Computed values

4H-SiC–La₀.₈Ti₀.₂O₁.₆ interface | r²SCAN with hybrid band edges (remark: a learned potential made the glass) | hole barrier: 1.948 eV
silver manganese sulfide AgMnS₂ (P6₃/mmc) | r²SCAN | field gradient Vzz (Ag): -19.8 ×10²¹ V/m² | field gradient's asymmetry (Ag): 0.00 | field gradient Vzz (Mn): 0.42 ×10²¹ V/m² | field gradient's asymmetry (Mn): 0.00 | quadrupole coupling size (Mn): 3.34 MHz | highest NQR line (Mn): 1.00 MHz
Cu₂(PO₄)F (C2/c) | r²SCAN | bulk over shear modulus: 2.38 | longitudinal sound speed: 6.66 km/s | transverse sound speed: 3.45 km/s | mean sound speed: 3.87 km/s | Debye temperature: 521 K | minimum lattice thermal conductivity: 1.5 W/(m K)
Ir2CuGa (Fm-3m) | r²SCAN | interband ε2 (3 eV): 13 | interband ε2 (5 eV): 7.0
CaMg11Zn (C2/m) | r²SCAN | states at the Fermi level: 0.36 per eV per atom
Yb-Co-Ga compound YbCoGa₅ (P4/mmm) | r²SCAN | plasma frequency: 4.27 eV | rms Fermi velocity: 5.48 ×10⁵ m/s | resistivity times mean free path: 15.2 ×10⁻¹⁶ Ω m² | lowest plasma frequency: 3.36 eV | highest plasma frequency: 4.66 eV | resistivity times mean free path along best axis: 12.8 ×10⁻¹⁶ Ω m²
Ti4MoAl3 (P4/mmm), neutral Ti vacancy, 32-atom cell, from the pure elements | GGA-PBEsol | formation energy: 1.9 eV
InAlP₂(001)/Sr₅Ge₃ interface | r²SCAN | interface energy: -0.91 J/m²